Formula & Space group & Theory & Result \\
\hline
ThAu$_2$Ge$_2$ & I4/mmm & r2SCAN & average volume of thorium atoms by Bader partitioning 23.4 Å^3; average volume of gold atoms by Bader partitioning 21.9 Å^3; average volume of germanium atoms by Bader partitioning 17.5 Å^3 \\
Sr$_6$Au$_2$Ga & Fmmm & r2SCAN+rVV10 & average volume of strontium atoms by Bader partitioning 29.0 Å^3; average volume of gold atoms by Bader partitioning 49.8 Å^3; average volume of gallium atoms by Bader partitioning 48.4 Å^3 \\
Hf3ZrS8 & R-3m & r2SCAN+rVV10 & average volume of hafnium atoms by Bader partitioning 12.0 Å^3; average volume of zirconium atoms by Bader partitioning 12.2 Å^3; average volume of sulfur atoms by Bader partitioning 28.5 Å^3 \\
Mn2Rh3In & Cmmm & r2SCAN & average volume of manganese atoms by Bader partitioning 10.8 Å^3; average volume of rhodium atoms by Bader partitioning 17.9 Å^3; average volume of indium atoms by Bader partitioning 14.2 Å^3 \\
FeCr$_2$Te$_4$ & C2/m & r2SCAN & average volume of iron atoms by Bader partitioning 13.1 Å^3; average volume of chromium atoms by Bader partitioning 12.4 Å^3; average volume of tellurium atoms by Bader partitioning 33.3 Å^3 \\
PuRu$_3$C & Pm$\bar{3}$m & r2SCAN & average volume of plutonium atoms by Bader partitioning 17.2 Å^3; average volume of ruthenium atoms by Bader partitioning 15.4 Å^3; average volume of carbon atoms by Bader partitioning 8.0 Å^3 \\
Zr3Au4Ge4 & Pm & r2SCAN & average volume of zirconium atoms by Bader partitioning 14.7 Å^3; average volume of gold atoms by Bader partitioning 22.6 Å^3; average volume of germanium atoms by Bader partitioning 19.4 Å^3 \\
AgRhF$_6$ & P$\bar{1}$ & r2SCAN & average volume of silver atoms by Bader partitioning 15.6 Å^3; average volume of rhodium atoms by Bader partitioning 10.2 Å^3; average volume of fluorine atoms by Bader partitioning 13.6 Å^3 \\
La$_2$GeP & Cmcm & r2SCAN+rVV10 & average volume of lanthanum atoms by Bader partitioning 24.0 Å^3; average volume of germanium atoms by Bader partitioning 28.9 Å^3; average volume of phosphorus atoms by Bader partitioning 32.9 Å^3 \\
CrRuRh$_4$ & C2/m & r2SCAN & average volume of chromium atoms by Bader partitioning 9.6 Å^3; average volume of ruthenium atoms by Bader partitioning 14.1 Å^3; average volume of rhodium atoms by Bader partitioning 14.5 Å^3 \\
CsTi3Bi5 & P6/mmm & r2SCAN+rVV10 & average volume of cesium atoms by Bader partitioning 38.5 Å^3; average volume of titanium atoms by Bader partitioning 12.8 Å^3; average volume of bismuth atoms by Bader partitioning 39.0 Å^3 \\
Ag(PF6)2 & P-1 & r2SCAN+rVV10 & average volume of silver atoms by Bader partitioning 15.0 Å^3; average volume of phosphorus atoms by Bader partitioning 2.2 Å^3; average volume of fluorine atoms by Bader partitioning 13.1 Å^3 \\
Ac$_2$CdRuO$_6$ & P2$_1$/c & r2SCAN & average volume of cadmium atoms by Bader partitioning 13.3 Å^3; average volume of actinium atoms by Bader partitioning 20.8 Å^3; average volume of ruthenium atoms by Bader partitioning 10.6 Å^3; average volume of oxygen atoms by Bader partitioning 12.8 Å^3 \\
Cu2In2O5 & P2/c & r2SCAN+U & average volume of copper atoms by Bader partitioning 10.6 Å^3; average volume of indium atoms by Bader partitioning 11.8 Å^3; average volume of oxygen atoms by Bader partitioning 12.5 Å^3 \\
Sr2BiIrO6 & P21/c & r2SCAN & average volume of strontium atoms by Bader partitioning 16.4 Å^3; average volume of bismuth atoms by Bader partitioning 16.7 Å^3; average volume of iridium atoms by Bader partitioning 11.5 Å^3; average volume of oxygen atoms by Bader partitioning 13.6 Å^3 \\
Na3CeSc2S6 & C2/m & r2SCAN & average volume of sodium atoms by Bader partitioning 9.3 Å^3; average volume of cerium atoms by Bader partitioning 19.6 Å^3; average volume of scandium atoms by Bader partitioning 10.4 Å^3; average volume of sulfur atoms by Bader partitioning 32.1 Å^3 \\
Tl$_4$Y$_3$NpTe$_8$ & R$\bar{3}$m & r2SCAN+rVV10 & average volume of thallium atoms by Bader partitioning 32.0 Å^3; average volume of yttrium atoms by Bader partitioning 16.7 Å^3; average volume of neptunium atoms by Bader partitioning 23.8 Å^3; average volume of tellurium atoms by Bader partitioning 43.8 Å^3 \\
BiAlSe$_3$ & Ama2 & r2SCAN+rVV10 & average volume of bismuth atoms by Bader partitioning 24.2 Å^3; average volume of aluminum atoms by Bader partitioning 6.7 Å^3; average volume of selenium atoms by Bader partitioning 38.3 Å^3 \\
BiIn$_2$Se$_4$ & I4/m & r2SCAN+rVV10 & average volume of bismuth atoms by Bader partitioning 34.4 Å^3; average volume of indium atoms by Bader partitioning 19.2 Å^3; average volume of selenium atoms by Bader partitioning 33.7 Å^3 \\
Y$_7$Pd$_3$ & P6$_3$mc & r2SCAN & average volume of yttrium atoms by Bader partitioning 22.8 Å^3; average volume of palladium atoms by Bader partitioning 37.3 Å^3 \\
KCuThS$_3$ & Cmcm & r2SCAN & average volume of potassium atoms by Bader partitioning 21.6 Å^3; average volume of copper atoms by Bader partitioning 13.9 Å^3; average volume of thorium atoms by Bader partitioning 20.5 Å^3; average volume of sulfur atoms by Bader partitioning 31.5 Å^3 \\
Sr$_2$Cu$_2$In & C2/c & r2SCAN & average volume of strontium atoms by Bader partitioning 21.1 Å^3; average volume of copper atoms by Bader partitioning 24.7 Å^3; average volume of indium atoms by Bader partitioning 35.6 Å^3 \\
Ti6IrGe2 & P-62m & r2SCAN & average volume of titanium atoms by Bader partitioning 12.0 Å^3; average volume of iridium atoms by Bader partitioning 26.9 Å^3; average volume of germanium atoms by Bader partitioning 24.2 Å^3 \\
SrCa$_3$Ni$_8$ & R3m & r2SCAN & average volume of strontium atoms by Bader partitioning 16.2 Å^3; average volume of calcium atoms by Bader partitioning 12.5 Å^3; average volume of nickel atoms by Bader partitioning 16.4 Å^3 \\
CsRbAgCl$_4$ & Cmcm & r2SCAN+rVV10 & average volume of cesium atoms by Bader partitioning 36.5 Å^3; average volume of rubidium atoms by Bader partitioning 29.0 Å^3; average volume of silver atoms by Bader partitioning 15.6 Å^3; average volume of chlorine atoms by Bader partitioning 31.2 Å^3 \\
Na$_2$Ni$_2$TiS$_4$ & C2/m & r2SCAN & average volume of sodium atoms by Bader partitioning 9.1 Å^3; average volume of nickel atoms by Bader partitioning 11.5 Å^3; average volume of titanium atoms by Bader partitioning 9.2 Å^3; average volume of sulfur atoms by Bader partitioning 25.4 Å^3 \\
C$_3$H$_4$N$_4$O & P2$_1$/c & r2SCAN+rVV10 & average volume of carbon atoms by Bader partitioning 6.3 Å^3; average volume of hydrogen atoms by Bader partitioning 3.2 Å^3; average volume of oxygen atoms by Bader partitioning 16.7 Å^3; average volume of nitrogen atoms by Bader partitioning 13.9 Å^3 \\
WMo$_3$Fe$_8$ & R3m & r2SCAN & average volume of tungsten atoms by Bader partitioning 16.8 Å^3; average volume of molybdenum atoms by Bader partitioning 15.5 Å^3; average volume of iron atoms by Bader partitioning 11.5 Å^3 \\
FeNi$_{14}$Al & Amm2 & r2SCAN & average volume of iron atoms by Bader partitioning 11.0 Å^3; average volume of nickel atoms by Bader partitioning 11.1 Å^3; average volume of aluminum atoms by Bader partitioning 4.9 Å^3 \\
Sc$_4$Ru$_5$Ga & P4/mmm & r2SCAN & average volume of scandium atoms by Bader partitioning 9.9 Å^3; average volume of ruthenium atoms by Bader partitioning 21.1 Å^3; average volume of gallium atoms by Bader partitioning 12.1 Å^3 \\
C$_{20}$H$_{14}$F$_2$ & P2$_1$/c & r2SCAN+rVV10 & average volume of carbon atoms by Bader partitioning 10.0 Å^3; average volume of hydrogen atoms by Bader partitioning 6.4 Å^3; average volume of fluorine atoms by Bader partitioning 16.1 Å^3 \\
BaCrTe3 & Pbcm & r2SCAN+rVV10 & average volume of barium atoms by Bader partitioning 27.5 Å^3; average volume of chromium atoms by Bader partitioning 12.7 Å^3; average volume of tellurium atoms by Bader partitioning 37.7 Å^3 \\